Computed values

W2MoO9 (Cmmm) | PET-OMat-S (machine-learned potential) | cell volume: 372.0 Å³ | number of atoms in the cell: 24 | volume per atom: 15.50 Å³
niobium(V) oxychloride (NbOCl₃) (Imm2) | r2SCAN+D4 | cell volume: 493.6 Å³ | number of formula units Z: 4
MgScZr (I4mm) | DFT (LDA) | cell volume: 130.8 Å³ | number of formula units Z: 2 | volume per atom: 21.80 Å³
cadmium thioindate (CdIn₂S₄) (I4/m) | hybrid DFT (HSE06) | cell volume (14 atoms): 375.4 Å³
SiGeO₄ (I4₁md) | DFT-PBEsol | cell volume: 207.2 Å³ | number of formula units Z: 4
Zr6N5O (C2/m) | DFT-PBEsol | cell volume (24 atoms): 283.7 Å³ | volume per atom: 11.82 Å³
MnP-type zirconium monotelluride (Pnma) | DFT-PBE | cell volume: 196.4 Å³ | number of atoms in the cell: 8 | volume per atom: 24.55 Å³
Sc₂ZnGeO₆ (R3) | HISS+SOC | cell volume (hexagonal axes, 30 atoms): 320.3 Å³ | volume per atom: 10.68 Å³